According to DFT (PBE), ScSi5V5 [#12] has a unit-cell volume (Z = 4) of 605.9 Å³.
At the DFT (PBEsol) level, AgZn3 [#65] shows a unit-cell volume (Z = 2) of 116.9 Å³.
According to MS0, GeSn4Te5 [#139] has a unit-cell volume of 605.5 Å³ and a number of atoms in the cell of 20.
According to r2SCAN meta-GGA, GeHfV [#139] has a unit-cell volume (Z = 4) of 199.4 Å³ and a volume per atom of 16.62 Å³.
According to rVV10, I3Sc [#148] has a unit-cell volume (hexagonal axes) of 908.5 Å³, a number of formula units Z of 6 and a volume per atom of 37.85 Å³.
At the r2SCAN+rVV10 level, InSSeTl [#186] shows a unit-cell volume of 201.1 Å³, a number of formula units Z of 2 and a volume per atom of 25.14 Å³.
At the HSE06 hybrid DFT level, K2TiRuO6 [Fm-3m] shows a unit-cell volume (Z = 4) of 459.7 Å³ and a volume per atom of 11.49 Å³.
At the r2SCAN+rVV10 level, ClRe3Se4 [#2] shows a unit-cell volume of 356.0 Å³ and a number of atoms in the cell of 16.
According to r2SCAN meta-GGA, AgMg2Ni [#123] has a unit-cell volume of 63.27 Å³, a number of formula units Z of 1 and a volume per atom of 15.82 Å³.
At the DFT (PBEsol) level, CuSTeY [#14] shows a unit-cell volume (Z = 4) of 331.9 Å³.
At the r2SCAN meta-GGA level, In2O5Ta [#13] shows a unit-cell volume of 859.5 Å³ and a number of formula units Z of 8.
According to DFT-LDA, YIr3Si2 [P6/mmm] has a unit-cell volume of 94.52 Å³ and a number of formula units Z of 1.
At the r2SCAN meta-GGA level, Gd2LuNO5Ti [#36] shows a unit-cell volume (Z = 4) of 546.8 Å³.
According to MACE-MPA-0 (machine-learned potential), AlB2LuO6 [#148] has a unit-cell volume (hexagonal axes) of 285.9 Å³ and a number of atoms in the cell of 30.
According to DFT (PBEsol), KBr2 [C2/m] has a unit-cell volume (Z = 4) of 486.6 Å³.
At the rev-vdW-DF2 level, PbCdCl4 [P2/m] shows a unit-cell volume of 166.3 Å³ and a number of formula units Z of 1.